Crystal	Symmetry	Method	Remark	Result
CdCrS2	R3m	PET-OMat-S (machine-learned potential)	-	unit cell volume (hexagonal axes, Z = 3) 279.4 Å³
rutile SnO2	-	WC	-	unit cell volume (Z = 2) 72.73 Å³
VSb4	C2/c	HSE06	doubtful: it relaxed to a cell whose proportions differ from the given one's by over 8%	unit cell volume 579.1 Å³; number of atoms in the cell 20
Y2CSe	P6_3/mmc	HSE12s	-	unit cell volume 161.3 Å³; number of atoms in the cell 8
HgCd2Br6	R-3m	r2SCAN+rVV10	-	unit cell volume (hexagonal axes, 27 atoms) 782.5 Å³
Ca2MnCoO6	P4/mmm	PET-OMat-S (machine-learned potential)	-	unit cell volume (Z = 1) 109.7 Å³; volume per atom 10.97 Å³
HfZr2Zn	Fm-3m	PET-OMat-S (machine-learned potential)	-	unit cell volume 327.4 Å³; number of atoms in the cell 16
Nb6Cr	C2/m	PBEsol	-	unit cell volume 232.3 Å³; number of atoms in the cell 14
ordered Mg0.75Hg0.25Te0.25Se0.75	Imm2	mBEEF	-	unit cell volume 916.0 Å³; number of atoms in the cell 32
Co4Ni6CuAg	I4/mmm	EAM (force field)	-	unit cell volume 281.1 Å³; number of formula units Z 2
KLaZrTiO6	I-4	AM05	-	unit cell volume (20 atoms) 254.6 Å³
ScRhSn	Pnma	r²SCAN	-	unit cell volume 232.8 Å³; number of atoms in the cell 12; volume per atom 19.40 Å³
BaCaPb2Ti4O12	Amm2	SCAN	doubtful: it relaxed to a cell whose proportions differ from the given one's by over 8%	unit cell volume 512.1 Å³; number of formula units Z 2
NaNGeO	R3m	PBE	-	unit cell volume (hexagonal axes, Z = 3) 225.5 Å³; volume per atom 18.79 Å³
PbSrTi2O6	P4/mmm	SevenNet-0 (machine-learned potential)	-	unit cell volume 123.8 Å³; number of atoms in the cell 10; volume per atom 12.38 Å³
NdGaO3	Pnma	SCAN	-	unit cell volume (Z = 4) 230.8 Å³